{"compound": "CsNaPdH2", "space_group": "I4mm", "method": "r2SCAN + spin-orbit coupling", "spin-splitting energy ΔE (VB) [meV]": 0.00, "spin-splitting parameter α of the valence band [eV Å]": 0.13, "CB spin splitting [meV]": 23}
{"compound": "monoclinic La6SbSe3S2", "space_group": "C2/m", "method": "r2SCAN+rVV10", "reflectance at 450 nm [%]": 22, "reflectance at 550 nm [%]": 20, "reflectance at 633 nm [%]": 15, "reflectance at 650 nm [%]": 16}